Computed values

Formula; Space group; Method; Total spin moment [μB/formula unit]
V₃C₂; Cmcm; r2SCAN meta-GGA; 0.00